Experiment gives AgSe2Tl (phase not stated) a band gap of 0.7 eV. r²SCAN+D3 gives AgSe2Tl in P-31m a computed band gap of 0.00 eV. r²SCAN+rVV10 predicts that Ag2Cl2HgSe in Cmc2_1 has an electrons per atom (filled shells, Cl 3p) of 5.6 and a band centre from the valence band top (filled shells, Cl 3p) of -2.99 eV.